Values from experiment

In the laboratory, Na6ClF(SO4)2 (sulfohalite, Fm-3m, 72 atoms per cell, powder X-ray diffraction) shows a conventional cell volume of 1030 Å³.